NbAl5 (No. 164) / DFT-LDA / volume of the conventional unit cell: 194.3 Å³ / number of atoms in the cell: 12
MgCdO2 (No. 15) / SevenNet-l3i5 (machine-learned potential) / volume of the conventional unit cell: 194.0 Å³ / number of atoms in the cell: 16
MnFe2Pt3 (No. 123) / r2SCAN meta-GGA (remark: not the ground state) / volume of the conventional unit cell: 87.08 Å³ / number of formula units Z: 1 / volume per atom: 14.51 Å³
PbCdBr4 (P2/m) / rev-vdW-DF2 / volume of the conventional unit cell (Z = 1): 192.7 Å³ / volume per atom: 32.12 Å³
CoNiW2P4 (No. 164) / r2SCAN meta-GGA / volume of the conventional unit cell (Z = 1): 105.9 Å³
Be3N2 (No. 115) / r2SCAN+rVV10 / volume of the conventional unit cell (Z = 1): 34.10 Å³
AgSb2Te4 (No. 166) / r2SCAN+D4 / volume of the conventional unit cell (hexagonal axes, Z = 3): 631.5 Å³ / volume per atom: 30.07 Å³
Hf3Sc2In3 (No. 71) / HSE03 / volume of the conventional unit cell (16 atoms): 354.4 Å³
TlPb2Br5 (No. 140) / r2SCAN+rVV10 / volume of the conventional unit cell (Z = 4): 981.4 Å³
PuIn3 (No. 221) / r2SCAN meta-GGA / volume of the conventional unit cell (Z = 1): 100.5 Å³ / volume per atom: 25.13 Å³
Nb3C2 (P63/mmc) / MACE-MPA-0 (machine-learned potential) / volume of the conventional unit cell (10 atoms): 135.5 Å³ / volume per atom: 13.55 Å³
Ga7P2As5 (No. 160) / GFN1-xTB (tight binding) / volume of the conventional unit cell (hexagonal axes, 42 atoms): 988.5 Å³